First-principles data

## Cs2Ba2O3 (P21/c)
HSE06 results
theoretical direct band gap: 3.14 eV

## KTl2TcBr8 (P2/m)
r2SCAN+rVV10 results
theoretical band gap with SOC: 0.00 eV

## Ba2MnO4 (I4/mmm)
r2SCAN+U results
one-dimensional r.m.s. amplitude of vibration of barium atoms at 298 K: 0.071 Å
one-dimensional r.m.s. amplitude of vibration of manganese atoms at 298 K: 0.070 Å
one-dimensional r.m.s. amplitude of vibration of oxygen atoms at 298 K: 0.084 Å

## Rb3Ce2CrS6 (C2/m)
r2SCAN+rVV10 results
distance between the nearest chromium and sulfur atoms: 2.53 Å
distance between the nearest cerium and sulfur atoms: 2.85 Å
distance between the nearest rubidium and sulfur atoms: 3.24 Å

## crystalline Cu3Pt deposited on ZrO2, with 7 interfacial O atoms per nm²
r²SCAN results
remark: a learned potential made the glass
separated-electrode WF: 6.011 eV
unrelaxed W_sep: 2.433 J m-2

## ordered Mg0.5Hg0.25Zn0.25Te (R3m)
PBEsol results
ΔH_f: -0.5 eV per atom

## In4SbTe3 (I4/mmm)
r2SCAN+rVV10, from the optical spectrum results
free-carrier plasma frequency ω_p: 6.20 eV

## BaBi2F12 (P-1)
r2SCAN and r2SCAN+rVV10 results
ε_∞: 2.53
ionic dielectric constant: 4.57
index of refraction (n): 1.59
optical birefringence: 0.034
below-gap reflectance: 0.052
electronic polarizability volume: 17.3 Å³ per formula unit

## NpBr4 (C2/m)
r2SCAN+rVV10 results
ΔH_f: -1.6 eV per atom
experiment: formation enthalpy -771.2 kJ/mol, or -1.5986 eV/atom (single crystal, 298 K)

## Pm-3n W(100) on I41/amd YSi2(001)
r2SCAN+rVV10 results
work of separation W_sep: 4.09 J m-2
minimum atom–atom distance between film and substrate: 2.38 Å
Φ(film) − Φ(substrate): 0.648 eV

## YScO3 (100) with a Mo (110) overlayer
r2SCAN+rVV10 results
minimum atom–atom distance between film and substrate: 2.22 Å
interface dipole barrier: 1.96 eV

## Nb3WB4 (Pm)
r²SCAN results
elastic constant C46: -1.7 GPa

## Hf2Ta3Nb3C8 (C2/m), N substituting for C (next to 1 Hf, 2 Nb and 3 Ta), 12.5% N
HSE12 results
electronic density of states near the Fermi level (within about 0.4 eV): 0.218 states/eV per atom

## chalcopyrite ZnGeSb2
r2SCAN+rVV10 results
B/G: 1.72
speed of longitudinal sound waves: 4.17 km s⁻¹
transverse wave speed c_T: 2.39 km s⁻¹
average acoustic velocity: 2.65 km s⁻¹
T_D: 260 K
minimum lattice thermal conductivity κ_min: 0.54 W/m-K

## Y2GaAl (P21/m)
r²SCAN results
elastic constant C46: 10.0 GPa

## La2BiS (R-3m), (10-10) face, 7.6 Å thin film
PET-OMat-S (machine-learned potential) results
γ_surf: 0.8 J m-2